At the r²SCAN+rVV10 level, tetragonal Co$_{2}$PdSi$_{2}$ (P4/mbm) shows a cell volume V of 114.4 Å³ and a number of formula units Z of 2.
At the r²SCAN+D3 level, wurtzite InN (P6$_{3}$mc) shows a cell volume V (4 atoms) of 61.80 Å³.
At the RPBE level, CsCl-type KCl shows a cell volume V (2 atoms) of 61.48 Å³.
At the r²SCAN+D3(BJ) level, tetragonal PH$_{4}$Br (P4/nmm) shows a cell volume V of 151.7 Å³, a number of atoms in the cell of 12 and a volume per atom of 12.65 Å³.
At the HSE06 level, beta-AgGaO$_{2}$ shows a cell volume V (16 atoms) of 221.0 Å³ and a volume per atom of 13.81 Å³.
According to r²SCAN+D3(BJ), rhombohedral Bi$_{2}$S$_{2}$Te (R3m) has a cell volume V (hexagonal axes, 15 atoms) of 430.3 Å³ and a volume per atom of 28.69 Å³.
According to r²SCAN+rVV10, IrPS (P213) has a cell volume V of 180.7 Å³ and a number of atoms in the cell of 12.
According to PBEsol, cubic NbO (Pm$\bar{3}$m) has a cell volume V (Z = 3) of 73.62 Å³.
At the LDA level, tetragonal ScTiPtGa (P4mm) shows a cell volume V (4 atoms) of 63.21 Å³.
At the r2SCAN level, monoclinic PbTc(PO$_{4}$)$_{2}$ (C2/m) shows a cell volume V (24 atoms) of 318.0 Å³.
At the PBEsol level, orthorhombic Ba$_{2}$Te$_{2}$SeS$_{3}$ (Amm2) shows a cell volume V of 450.0 Å³ and a number of formula units Z of 2.
At the r2SCAN level, beta-tridymite SiO2 (P63/mmc) shows a cell volume V (Z = 4) of 202.7 Å³.